DFT results

## ScZrNiCu (space group Amm2)
DFT-r2SCAN results
remark: elastically unstable
C$_{44}$: -11.5 GPa
C$_{55}$: 60.1 GPa
C$_{66}$: 58.2 GPa

## Li$_3$Tm$_3$ZrSe$_8$ (space group R$\bar{3}$m)
DFT-r2SCAN results
remark: 4f levels left out
ΔE$_{hull}$: 4 meV per atom
density: 5.87 g/cm3

## geikielite (MgTiO$_3$) (space group R$\bar{3}$), (01$\bar{1}$2) surface, terminated by O over O and MgTi
DFT-r2SCAN results
specific surface energy: 1.34 J/m2

## Li2Tl2STe3 (space group C2)
DFT-HSE06 results
minimum optical phonon frequency ω$_{min}$ at the Γ point (imaginary modes negative): 42.40 cm^-1

## α-Na$_2$S$_2$
DFT-r2SCAN results
remark: signs depend on the cell's orientation
d11 coefficient for second-harmonic generation: -0.30 pm/V

## Gd$_2$W$_2$O$_9$ (space group P$\bar{1}$), at 300 K
DFT-r2SCAN results
phonon thermal conductivity: 2.4 W/m-K
isotopically pure lattice thermal conductivity: 2.4 W/m-K
lattice thermal conductivity of a polycrystal with 100 nm grains: 1.9 W/m-K
lattice component of thermal diffusivity: 0.98 mm²/s
isochoric heat capacity per unit volume: 2.48 MJ/(m³ K)
heat-capacity-weighted anharmonic linewidth-to-frequency ratio in percent: 2.8

## Ce$_4$NS$_3$Cl$_3$ (space group Cmc2$_1$), (110) surface, terminated by S over 2 Cl, from the bulk band edges
DFT-r2SCAN results
surface electron affinity: 3.66 eV

## CsBaCO$_3$F (space group P$\bar{6}$m2)
vdW-DF-cx results
m$_e$*: 0.51 m_e

## CdIn$_2$SiN$_4$ (space group Pmn2$_1$)
DFT-r2SCAN results
enthalpy of formation: -0.41 eV atom⁻¹

## BaCu$_2$GeS$_4$ (space group P3$_1$21), negative charge carriers (e⁻)
r²SCAN + SOC results
thermoelectric power at room temperature and a carrier density of 1e+18 cm⁻³: -371 μV K⁻¹
thermoelectric power at room temperature and a carrier density of 1e+19 cm⁻³: -212 μV K⁻¹
thermoelectric power at room temperature and a carrier density of 1e+20 cm⁻³: -115 μV K⁻¹
thermoelectric power at room temperature and a carrier density of 1e+21 cm⁻³: -33 μV K⁻¹

## Sc$_3$VO$_6$ (space group R$\bar{3}$)
r²SCAN+U results
mean Bader effective charge Q$_B$ of Sc: 2.09 e
mean Bader effective charge Q$_B$ of V: 1.95 e
mean Bader effective charge Q$_B$ of O: -1.37 e

## Ag$_6$MgF$_8$ (space group R$\bar{3}$)
DFT-HSE06 results
electronic dielectric constant: 3.14
n: 1.77
linear birefringence: 0.049
below-gap reflectance: 0.078
α$_e$: 20.2 Å³ per formula unit

## Rh4Ga3Ge (space group P4/mmm)
SevenNet-l3i5 (machine-learned potential) results
minimum optical phonon frequency ω$_{min}$ at the Γ point (imaginary modes negative): 30.42 cm^-1

## CsNaTiO$_3$ (space group Cmcm), Mg dopant on a Na site (Mg$_{Na}$)
r²SCAN with HSE06 band edges results
remark: further charges may be stable
donor level (+1/0) above E$_v$: 4.18 eV
donor level (+1/0) below E$_c$: 0.98 eV

## Ba2WS5 (space group I4mm), electrons
HSE06 + SOC results
peak relaxation-time-normalized power factor at room temperature: 4.8 ×10¹⁰ W/(m K² s)
peak relaxation-time-normalized power factor at 600 K: 13 ×10¹⁰ W/(m K² s)
peak relaxation-time-normalized power factor at 900 K: 21 ×10¹⁰ W/(m K² s)

## LaMgGa4 (space group P6/mmm)
DFT-r2SCAN results
La 5d PDOS at E$_F$ (states/eV/La atom): 0.47
La 4f PDOS at E$_F$ (states/eV/La atom): 0.044
Ga 4s PDOS at E$_F$ (states/eV/Ga atom): 0.069
Ga 4p PDOS at E$_F$ (states/eV/Ga atom): 0.20

## KSmSe$_2$ (space group R$\bar{3}$m), at 1.5 GPa
DFT-r2SCAN results
minimum optical phonon frequency ω$_{min}$ at the Γ point (imaginary modes negative): 104.3 cm^-1

## RbNa$_2$NiO$_2$ (space group I4/mmm)
DFT-r2SCAN results
main component V$_{zz}$ of the EFG tensor at Rb: -2.15 ×10²¹ V/m²
asymmetry parameter of the electric field gradient at Rb: 0.37
absolute value of the nuclear quadrupole coupling constant of rubidium: 6.94 MHz
maximum rubidium nuclear quadrupole resonance (NQR) frequency: 3.55 MHz
main component V$_{zz}$ of the EFG tensor at Na: 2.44 ×10²¹ V/m²
asymmetry parameter of the electric field gradient at Na: 0.22

## C$_{18}$H$_{14}$N$_4$O$_6$Zn (space group P$\bar{1}$)
r²SCAN+rVV10 results
C$_{44}$: 17.0 GPa
C$_{55}$: 8.2 GPa
C$_{66}$: 7.6 GPa
C$_{14}$: -2.9 GPa
C$_{15}$: -1.2 GPa
C$_{16}$: -0.3 GPa

## NaSr6In2O6 (space group I4/mmm)
a learned potential, harmonic, on a structure that the potential relaxed and DFT didn't results
frequency of the softest zone-centre optic mode with a machine-learning interatomic potential (negative when imaginary): 40 cm^-1
ML-potential frequency of the top Gamma-point phonon excluding the LO shift: 455 cm^-1
phonon ω$_{min}$ over cell-doubling q (ML potential, < 0 if imaginary): -30 cm^-1
largest imaginary phonon frequency from a machine-learning potential (given as negative, 0 if none): -30 cm^-1
highest phonon wavenumber calculated with a machine-learning force field: 459 cm^-1

## InAlO$_3$ (space group R$\bar{3}$), negative charge carriers (e⁻)
r²SCAN + SOC results
peak relaxation-time-normalized power factor at room temperature: 2.3 ×10¹⁰ W/(m K² s)
peak relaxation-time-normalized power factor at 600 K: 6.3 ×10¹⁰ W/(m K² s)
peak relaxation-time-normalized power factor at 900 K: 11 ×10¹⁰ W/(m K² s)

## CsCl-type CaCd
the RPA on formation and cohesion (on r²SCAN's orbitals) results
cohesive energy in the random-phase approximation: 1.58 eV atom⁻¹
ACFDT-RPA formation energy: -0.294 eV atom⁻¹

## covellite CuS, hole-type charge carriers
HSE06 + SOC results
peak relaxation-time-normalized power factor at room temperature: 0.55 ×10¹⁰ W/(m K² s)
peak relaxation-time-normalized power factor at 600 K: 2.4 ×10¹⁰ W/(m K² s)
peak relaxation-time-normalized power factor at 900 K: 6.3 ×10¹⁰ W/(m K² s)

## In0.375Ga0.625As0.0625Sb0.9375/InAs0.9375Sb0.0625 on InAs0.9375Sb0.0625(001)
HSE06 + SOC results
barrier height for electrons going from In$_{0.375}$Ga$_{0.625}$As$_{0.0625}$Sb$_{0.9375}$ to InAs$_{0.9375}$Sb$_{0.0625}$: -0.704 eV
barrier height for holes going from In$_{0.375}$Ga$_{0.625}$As$_{0.0625}$Sb$_{0.9375}$ to InAs$_{0.9375}$Sb$_{0.0625}$: 0.625 eV
theoretical bandgap of In$_{0.375}$Ga$_{0.625}$As$_{0.0625}$Sb$_{0.9375}$: 0.286 eV
theoretical bandgap of InAs$_{0.9375}$Sb$_{0.0625}$: 0.207 eV

## amorphous CaMgSi2O6, Fe on Mg's site
DFT-HSE06 results
remark: this method missed its lab check; a learned potential made the glass; HSE06 spreads holes too much in silica
site-to-site standard deviation of the vertical transition level (+1 → 0) relative to the valence band maximum: 0.32 eV
site-to-site standard deviation of the vertical transition level (0 → +1) relative to the valence band maximum: 0.38 eV
site-to-site standard deviation of the vertical transition level (-1 → 0) relative to the valence band maximum: 0.39 eV

## CuPt-ordered In$_2$AsP, O dopant on an As site (O$_{As}$)
r²SCAN+rVV10 with HSE06 band edges results
donor level (+1/0) above E$_v$: 0.82 eV
donor level (+1/0) below E$_c$: 0.01 eV

## Sr3AgFe2O8 (space group Pmm2)
r²SCAN+U results
average QTAIM atomic volume of Ag: 17.4 Å^3
average QTAIM atomic volume of Sr: 15.8 Å^3
average QTAIM atomic volume of Fe: 6.9 Å^3
average QTAIM atomic volume of O: 12.6 Å^3

## Mg2Pd3Au3 (space group Pmmm)
DFT-r2SCAN results
bare plasma frequency ω$_{pl}$: 5.35 eV
Fermi velocity v$_F$ (rms): 9.09 ×10⁵ m/s
figure of merit ρ$_{0λ}$: 16.9 ×10⁻¹⁶ Ω m²
ħω_p,min: 4.89 eV
maximum plasma energy ħω_p: 5.65 eV
resistivity × MFP along the best axis: 15.7 ×10⁻¹⁶ Ω m²

## HfNiSiAs (space group P4/nmm)
MACE-MPA-0 (machine-learned potential) results
enthalpy of formation: -0.63 eV atom⁻¹

## Ru$_3$Ni (space group P$\bar{6}$m2), Cu dopant on a Ni site (Cu$_{Ni}$), 1 in 9
r²SCAN+rVV10 results
ΔE$_{sub}$: 0.15 eV

## GeSi2Te5 (space group C2/m)
r²SCAN+rVV10 results
magnetic moment per atom: 0.00 μB/atom

## Tb2MgGe2 (space group P4/mbm)
DFT-r2SCAN results
shear modulus of elasticity: 61.4 GPa
E-modulus: 146 GPa
Poisson coefficient: 0.19
density: 7.21 g/cm3
bulk modulus B: 78.7 GPa
A$_U$: 0.42